crystal  symmetry  functional  result
GaBaSi  P-6m2, hexagonal  r2SCAN  unit cell volume (3 atoms) 80.20 Å³
BaGdMo2O6  P21  r²SCAN+U  conventional cell volume 265.0 Å³; number of atoms in the cell 20
AgMgCaN  F-43m, cubic  PET-OMat-S (machine-learned potential)  unit cell volume (Z = 4) 284.1 Å³
Cd15Mg2K2  R-3m, rhombohedral  r2SCAN  unit-cell volume (hexagonal axes) 1368 Å³; number of formula units Z 3